First-principles data

Formula, Space group, Case, Method, Remark, Result
PtO2, "R-3m, #166", -, r2SCAN+rVV10, -, average electron effective mass 0.96 mₑ
Rb4NaF6, R-3c, -, r2SCAN meta-GGA, -, formation energy per atom -2.61 eV/atom
Cs2TcBr4Cl2, C2/m, -, r2SCAN+rVV10, -, total magnetic moment per atom 0.00 Bohr magnetons per atom
monoclinic HfO2, P21/c, "interstitial Mg, in the growth that favours it most", r2SCAN with HSE06 band edges, further charges may be stable, E_form (EF at midgap) 0.12 eV
Cs2Se5, "P2_12_12_1, #19", -, DD-RSH-CAM with spin-orbit coupling, -, computed energy gap 2.28 eV
ordered GaSe0.5S0.5, "R3m, #160", +2% biaxial strain in the (0001) plane, r2SCAN+D4, -, directionally averaged hole effective mass (harmonic mean) 0.390 mₑ; elastic strain energy 6.943 meV/atom; half-trace of the in-plane stress tensor (compression negative) 2.498 GPa
paraelectric PbBi2Nb2O9, -, -, r2SCAN+rVV10, -, computed minimum vertical gap between the valence and conduction bands 2.58 eV
IrRh6In, "P4/mmm, #123", +3% uniaxial strain along [001], PBEsol+DMFT, -, highest long-lived on-site d-electron moment in the paramagnetic (PM) phase 0.116 μ_B; highest instantaneous on-site magnetic moment of the d electrons 1.316 μ_B; QP mass enhancement 1.177
FeAm2SbO7, Imma, -, r2SCAN+U, -, energy above the hull (EAH) 0.0 meV/atom; theoretical density 9.12 g cm⁻³; spin-orbit-corrected formation energy per atom -2.540 eV/atom
Bi2Te3, "C2/m, #12", at 2 GPa, rev-vdW-DF2, -, density of electronic states g(E) within roughly 0.2 eV on either side of the Fermi level 0.082 states/eV per atom
Ge2OF4, "Cc, #9", -, r2SCAN+rVV10, elastically unstable, 46 component of the elastic stiffness tensor in Voigt notation 0.0 GPa
Ti3W3Al2, "R32, #155", "(10-10) surface plane, 10.2 Å film", BEEF-vdW, -, computed energy gap 0.00 eV
Ti4N4At3Br, "Fmm2, #42", on the lattice of Hf4N4At3Br, r2SCAN+D3(BJ), without LO-TO splitting, highest optical phonon frequency at Γ 683 1/cm
ZrS2, "R-3m, #166", at 1 GPa, rev-vdW-DF2, -, frequency of the lowest Γ-point optical mode (negative values denote imaginary frequencies) 152.4 1/cm
amorphous Hf51Al49 oxynitride with 36% N, -, -, r2SCAN+rVV10, a learned potential made the glass, "cv (harmonic, 100 K) 0.126 J/g·K; cv (harmonic, 150 K) 0.197 J/g·K; cv (harmonic, 200 K) 0.257 J/g·K; cv (harmonic, 250 K) 0.306 J/g·K; cv (harmonic, 300 K) 0.343 J/g·K; cv (harmonic, 400 K) 0.392 J/g·K"
ZrTaSTe3, P3m1, -, DFT-LDA, -, density of electronic states g(E) within roughly 0.4 eV on either side of the Fermi level 0.470 states/eV per atom